First-principles data

Q: What does PBEsol+U+V (U and V by linear response) give for SrCaFeF6 (Imm2)?
A: The largest atomic magnetic moment from PBEsol+U+V is 3.59 μB.